Computed values

Cd4S3Te3Zn2 (P3m1), O(i) (q = 0), 36 atoms per supercell, pure elements as reference | TM (remark: doubtful: it includes the strain energy of another functional's geometry) | formation energy -0.48 eV
BPd4Pt2 (Fddd), v(Pd) (q = 0), 28 atoms per supercell, pure elements as reference | PBEsol | formation energy 1.44 eV
Y2Ni2Te (P-6m2), neutral Ni vacancy (site 1 of 2), 35-atom cell, from the pure elements | PET-OMat-S (machine-learned potential) | formation energy 1.09 eV
Cu2Se3SiTeZn (Cm), Zn(Si) (q = 0), 32 atoms per supercell, pure elements as reference | SevenNet-l3i5 (machine-learned potential) | formation energy -0.14 eV
ScCu4ZnAl2 (P4/mmm), neutral Cu-on-Sc antisite, 32-atom cell, from the pure elements | PBEsol | formation energy 1.29 eV
Mo2Se3Te (R3m), neutral Mo-on-Te antisite, 24-atom cell, from the pure elements | r2SCAN (remark: doubtful: it includes the strain energy of another functional's geometry) | formation energy 3.91 eV
Cd2HgSeTe2 (C2), v(Hg) (q = 0), 24 atoms per supercell, pure elements as reference | HSE06 (remark: doubtful: it includes the strain energy of another functional's geometry) | formation energy 2.05 eV
La2Se3 (lanthanum sesquiselenide) (P21/m), La(i) (q = 0), supercell size: 30 atoms, chemical potential limit: Se-rich | PBEsol | formation energy 3.96 eV
RhAg2In (P4/mmm), neutral In-on-Rh antisite, 32-atom cell, from the pure elements | PET-OMAD-S (machine-learned potential) | formation energy 1.14 eV
NbO4V (Pmma), Va(Nb) (q = 0), 24 atoms per supercell, pure elements as reference | mBEEF (remark: doubtful: it includes the strain energy of another functional's geometry) | formation energy 4.38 eV
Rh5Sr2Zn5 (Pmmm), B(i) (q = 0), 24 atoms per supercell, pure elements as reference | PET-MAD-S 1.6 (machine-learned potential) | formation energy 0.14 eV
Co6GaAl5 (Cmmm), neutral Co vacancy, site 4k at 0 0 0.25, Co-rich | r2SCAN | formation energy 1.05 eV
AlGa2N3 (P31m), v(Ga) (q = 0) (site 2 of 2), 36 atoms per supercell, pure elements as reference | r2SCAN | formation energy 7.45 eV
Al5Sc4Y (P4/mmm), v(Al) (q = 0), Wyckoff position 2h (0.5, 0.5, 0.11), in the Al-rich limit | r2SCAN | formation energy 1.23 eV
Ca2Se4SrY (P2/m), Sr(i) (q = 0), 32 atoms per supercell, pure elements as reference | AM05 (remark: doubtful: it includes the strain energy of another functional's geometry) | formation energy 3.73 eV
Al2CuPt2Ru (P-4m2), Cu(i) (q = 0), 24 atoms per supercell, pure elements as reference | LDA (remark: doubtful: it includes the strain energy of another functional's geometry) | formation energy -1.39 eV